Simulation summary

[r2SCAN] (CaₓBi₁₋ₓ)₂Ru₂O₇ (x = 0.75) (space group Fd3̄m), statistically disordered mixed crystal: average magnitude of the local Ru spin moment (atomic spheres) = 1.26 μB